Simulation summary

[PBEsol] Co4Al3GaGe4 (I4mm, #107): cell volume V = 333.4 Å³, number of atoms in the cell = 24, volume per atom = 13.89 Å³
[Stillinger-Weber (force field)] CdHgS2 (R3m, #160): cell volume V (hexagonal axes) = 599.6 Å³, number of formula units Z = 6
[LDA] AlIn2Ga3As6 (P31m): cell volume V = 286.3 Å³, number of formula units Z = 1
[SOGGA11] Bi4AsPSe3S (Cm, #8): cell volume V = 488.5 Å³, number of formula units Z = 2
[r2SCAN+U] Cs2CrO3 (C2/c, #15): cell volume V (Z = 4) = 467.5 Å³
[MACE-MPA-0+D3(BJ) (machine-learned potential)] NaH2N (P42/ncm, #138) (remark: doubtful: it relaxed to a cell whose proportions differ from the given one's by over 8%): cell volume V (16 atoms) = 169.2 Å³, volume per atom = 10.57 Å³
[r2SCAN] Hf3In (Pm-3n, #223): cell volume V (8 atoms) = 172.6 Å³, volume per atom = 21.57 Å³
[MACE-MPA-0 (machine-learned potential)] NaSn2As2 (R-3m, #166): cell volume V (hexagonal axes, Z = 3) = 394.6 Å³
[TM] Ca4Ga6O13 (I-43m, #217): cell volume V (Z = 2) = 735.6 Å³
[PBEsol+D3(BJ)-ATM] ordered AlP0.5As0.5 (P3m1, #156): cell volume V (12 atoms) = 253.5 Å³
[r2SCAN] Nd4Ti7O20 (P2/c, #13): cell volume V = 808.5 Å³, number of atoms in the cell = 62
[HSE06] tetragonal BiOCl (P4/nmm): cell volume V = 118.9 Å³, number of atoms in the cell = 6